First-principles data

Q: What does r2SCAN meta-GGA give for CsScO2 [I-42d, no. 122]?
A: The Cs 5p PDOS per atom integrated over occupied states is 5.9, the occupied Cs 5p band center relative to the valence band maximum is -7.35 eV, the Sc 3d PDOS per atom integrated over occupied states is 1.3, the occupied Sc 3d band center relative to the valence band maximum is -1.48 eV, the O 2p PDOS per atom integrated over occupied states is 5.1 and the occupied O 2p band center relative to the valence band maximum is -1.14 eV.

Task: estimate the r²SCAN+rVV10 result for BaAg2AlTe4 [I-42m].
Answer: zz component of the Al electric-field-gradient tensor in its principal axis system 0.51 ×10²¹ V/m², (V_xx − V_yy)/V_zz at the Al site 0.00, magnitude of e²qQ/h at the Al site 1.79 MHz, position of the highest-frequency peak in the aluminum NQR spectrum 0.537 MHz, zz component of the Te electric-field-gradient tensor in its principal axis system -32.0 ×10²¹ V/m² and (V_xx − V_yy)/V_zz at the Te site 0.45

Task: estimate the r2SCAN meta-GGA result for Hf2GaC [P6_3/mmc, no. 194].
Answer: shear elastic modulus 110 GPa, E-modulus 265 GPa, ν 0.21, D_calc 11.2 g/cm3, bulk modulus 150 GPa and A_U 0.04

Task: estimate the DFT (PBEsol) result for CsLaSTe [R3m, no. 160] (ε_biax = -3.6% in the (0001) plane, all other strains zero).
Answer: computed minimum direct band gap 1.627 eV

Q: What does r²SCAN+D4 give for ordered In0.25Ga0.75P0.25Sb0.75 [Amm2, no. 38] (keeping the InGa3PAs3 lattice)?
A: The DOS near E_F (about ±0.2 eV) is 0.037 states/eV per atom.

Q: What does r²SCAN+SOC give for Rh3Ag2Sb [P-3m1, no. 164] (+1.2% isotropic strain within the (0001) plane)?
A: The DOS near E_F (about ±0.2 eV) is 0.828 states/eV per atom, the ΔE vs. the undeformed cell is 4.527 meV atom⁻¹ and the average in-plane stress (tensile positive) is 3.780 GPa.

Q: What does r2SCAN meta-GGA give for lithium trisilicate [Pbcm, no. 57]?
A: The F_vib including zero-point energy at 50 K is 98 meV atom⁻¹, the F_vib including zero-point energy at 100 K is 98 meV atom⁻¹, the F_vib including zero-point energy at 200 K is 92 meV atom⁻¹, the F_vib including zero-point energy at 298 K is 81 meV atom⁻¹, the F_vib including zero-point energy at 600 K is 17 meV atom⁻¹ and the F_vib including zero-point energy at 1000 K is -118 meV atom⁻¹.

Task: estimate the r2SCAN meta-GGA result for Ta2Ru3 [I4/mmm, no. 139].
Answer: interband contribution to ε_2 at 0.5 eV 54, interband contribution to ε_2 at 0.75 eV 44, interband contribution to ε_2 at 1 eV 38, interband contribution to ε_2 at 1.25 eV 39, interband contribution to ε_2 at 1.5 eV 30 and interband contribution to ε_2 at 2 eV 27